Simulation summary

With r2SCAN+rVV10, we obtain for TaN(11-20) [P-6m2]/TiSi2(010) [Cmcm] a work of interfacial separation of 3.60 J/m2, a minimum interfacial distance of 1.81 angstrom and a contact potential difference Φ(TaN) − Φ(TiSi2) of 0.81 eV.
Calculations on CdTe(110)/CoF2(100) with r2SCAN+rVV10 yield a work of interfacial separation of 0.53 J/m2, a minimum interfacial distance of 2.34 angstrom and a dipole potential step across the interface of -0.69 eV.
With r2SCAN+rVV10, we obtain for Mo2N(101)/PtCoO2(0001) a work of interfacial separation of 6.54 J/m2, a minimum interfacial distance of 2.43 angstrom and a contact potential difference Φ(Mo2N) − Φ(PtCoO2) of -1.71 eV.
Calculations on P4/mmm Ba2Nb5O9(001) on Pm-3m CuAu3(100) with r2SCAN+rVV10 yield a work of interfacial separation of 1.82 J/m2, a minimum interfacial distance of 3.49 angstrom and a contact potential difference Φ(Ba2Nb5O9) − Φ(CuAu3) of -2.71 eV.
With r2SCAN+rVV10, we obtain for NiTe2(0001)/GaAs(111)B (remark: this method failed a lab check: work of separation) a work of interfacial separation of 0.72 J/m2.
Calculations on P-3m1 BaMg2As2(0001) on P-31m InSiTe3(0001) with r2SCAN+rVV10 yield a work of interfacial separation of 0.38 J/m2, a minimum interfacial distance of 2.95 angstrom and a dipole potential step across the interface of -0.34 eV.
Calculations on Al(100)/MgS(100) with r2SCAN+rVV10 (remark: this method failed a lab check: work of separation) yield a work of interfacial separation of 0.412 J/m2.
Calculations on TaB2(10-12)/AuSn4(001) with r2SCAN+rVV10 yield a work of interfacial separation of 2.49 J/m2, a minimum interfacial distance of 2.55 angstrom and a contact potential difference Φ(TaB2) − Φ(AuSn4) of 0.00 eV.
Calculations on TiSi2(021) [Cmcm]/La2SiO5(100) with r2SCAN+rVV10 (remark: this method failed a lab check: work of separation) yield a work of interfacial separation of 1.17 J/m2.
With r2SCAN+rVV10, we obtain for F-43m SiC(110) on R-3c Cr2O3(01-12) a work of interfacial separation of 1.67 J/m2, a minimum interfacial distance of 1.57 angstrom and a dipole potential step across the interface of 1.58 eV.
Calculations on Fm-3m CaSe(100) on P213 RuSi(100) with r2SCAN+rVV10 yield a work of interfacial separation of 1.09 J/m2, a minimum interfacial distance of 2.64 angstrom and a dipole potential step across the interface of -1.04 eV.
Calculations on a film of Pt(001) on LiGaO2(010) with r2SCAN+rVV10 (remark: this method failed a lab check: a work of adhesion's change between two substrates) yield a work of separation (WoS) of 1.67 J/m2, a W_adh (upper limit 2 × metal surface energy) of 1.67 J/m2 and an equilibrium wetting angle θ_eq of 109 degrees.
With r2SCAN+rVV10, we obtain for PdCoO2(0001)/hexagonal La(0001) a work of interfacial separation of 5.38 J/m2, a minimum interfacial distance of 2.25 angstrom and a contact potential difference Φ(PdCoO2) − Φ(La) of 4.50 eV.
Calculations on NbRu(101)/cubic TaN(100) with r2SCAN+rVV10 yield a work of interfacial separation of 4.00 J/m2, a minimum interfacial distance of 2.17 angstrom and a contact potential difference Φ(NbRu) − Φ(TaN) of 1.32 eV.
Calculations on Pbcn Mo2C(010) on P63/mmc Na3Sb(10-10) with r2SCAN+rVV10 (remark: this method failed a lab check: work of separation) yield a work of interfacial separation of 1.32 J/m2.
With r2SCAN+rVV10, we obtain for Ag(110)/NbFeSb(110) (remark: this method failed a lab check: work of separation) a work of interfacial separation of 2.41 J/m2.
With r2SCAN+rVV10, we obtain for LiZn(100)/Mo2N(001) a work of interfacial separation of 3.15 J/m2, a minimum interfacial distance of 1.91 angstrom and a contact potential difference Φ(LiZn) − Φ(Mo2N) of -0.37 eV.
Calculations on tetragonal MoO2(101)/CaMg2As2(0001) with r2SCAN+rVV10 (remark: this method failed a lab check: work of separation) yield a work of interfacial separation of 1.38 J/m2.
With r2SCAN+rVV10, we obtain for TiSi2(111) [Fddd]/WC(10-11) a work of interfacial separation of 3.72 J/m2, a minimum interfacial distance of 1.92 angstrom and a contact potential difference Φ(TiSi2) − Φ(WC) of 0.328 eV.
Calculations on a film of Ba(110) on Sc2O3(110) with r2SCAN+rVV10 (remark: this method failed a lab check: a work of adhesion's change between two substrates) yield a work of separation (WoS) of 0.95 J/m2, a W_adh (upper limit 2 × metal surface energy) of 0.80 J/m2 and an equilibrium wetting angle θ_eq of 0 degrees.
Calculations on Pt5Se4(001)/Ag2O(110) with r2SCAN+rVV10 (remark: this method failed a lab check: work of separation) yield a work of interfacial separation of 1.20 J/m2.
Calculations on TiRu(110)/TaNi2(112), coincidence cell 3 with r2SCAN+rVV10 yield a work of interfacial separation of 4.91 J/m2, a minimum interfacial distance of 2.34 angstrom and a contact potential difference Φ(TiRu) − Φ(TaNi2) of 0.0811 eV.
With r2SCAN+rVV10, we obtain for Fm-3m Ag(110) on I4/mmm La2O2Te(103) (remark: this method failed a lab check: work of separation) a work of interfacial separation of 1.00 J/m2.
With r2SCAN+rVV10, we obtain for TiN(100)/Ar(100) (remark: this method failed a lab check: work of separation) a work of interfacial separation of 0.180 J/m2.